DFT results

formula & space group & case & functional & remark & ΔHf [eV/atom] & lab value \\
\hline
GdPt2AlSi & #129 & - & r2SCAN meta-GGA & - & -1.20 & - \\
Zr2Zn2C & #166 & - & r2SCAN meta-GGA & - & -0.44 & - \\
Sr2Ag & #58 & - & DFT (PBEsol) & - & -0.12 & - \\
Ba3CaS4 & #65 & - & r2SCAN+rVV10 & - & -2.40 & - \\
TaMo2Be2 & P4/mbm & - & r2SCAN meta-GGA & - & -0.27 & - \\
FeCo14Ge & #123 & - & r2SCAN meta-GGA & - & 0.02 & - \\
Hf2InN & #166 & - & MS1 & doubtful: it includes the strain energy of another functional's geometry & -1.03 & - \\
V4Rh3Ir2 & #12 & - & r2SCAN meta-GGA & - & -0.45 & - \\
La3MgC & #12 & - & r2SCAN meta-GGA & - & -0.12 & - \\
Sc4SnGeSe2 & #10 & - & DFT-LDA & - & -1.25 & - \\
LaZnCd & #194 & - & LDA+SOC & doubtful: it includes the strain energy of another functional's geometry & -0.30 & - \\
tellurium tetraiodide & #141 & - & HSE06 hybrid DFT & - & -0.12 & TeI4 (phase not stated): formation enthalpy = -42 kJ/mol (298 K, e.m.f. of galvanic cells) \\
CrRu5 & #123 & - & LAK & doubtful: it includes the strain energy of another functional's geometry & 0.25 & - \\
Rh3Be5 & #65 & - & r2SCAN meta-GGA & - & -0.62 & - \\
TlPuVCl6 & #163 & - & r2SCAN+U+rVV10 & - & -1.83 & - \\
CaMoS4 & #88 & - & MS2 & doubtful: it includes the strain energy of another functional's geometry & -0.88 & - \\
RbCrTe2 & R3m & - & r2SCAN+rVV10 & - & -0.79 & - \\
Rb2NbI5Br & #107 & - & r2SCAN+rVV10 & - & -1.17 & - \\
Sr6Nb2O11 & #1 & - & r2SCAN meta-GGA & - & -3.15 & - \\
RaPbBr4 & #123 & - & r2SCAN+rVV10 & - & -1.73 & - \\
Sc2ZrNbN5 & #2 & without spin polarization & r2SCAN meta-GGA & - & -1.74 & - \\
Fr2MnI6 & #225 & - & LAK & doubtful: it includes the strain energy of another functional's geometry & -1.21 & - \\
SrPb5Se6 & #12 & - & HSE06 hybrid DFT & - & -0.88 & - \\
Ba2Ti5O9 & P4/mmm & - & r2SCAN meta-GGA & - & -3.14 & - \\
TiNi2Si6 & #71 & - & r2SCAN meta-GGA & - & -0.26 & - \\
Ca3Bi2Te6 & R-3m & - & r2SCAN+U & - & -1.16 & - \\
In4GaPSb4 & Cm & - & r2SCAN meta-GGA & - & -0.25 & - \\
KNaSrCaCl6 & #146 & - & r2SCAN meta-GGA & - & -2.50 & - \\
C10H16ClCuN4S2 & #15 & - & r2SCAN+rVV10 & - & -0.13 & - \\
Al2Ge2O7 & #14 & - & r2SCAN meta-GGA & - & -2.44 & - \\
Ca2Al2Se5 & #164 & - & SCAN & doubtful: it includes the strain energy of another functional's geometry & -1.50 & - \\
MoGaO3 & #11 & - & DFT-LDA & not the ground state; doubtful: it includes the strain energy of another functional's geometry & -1.58 & - \\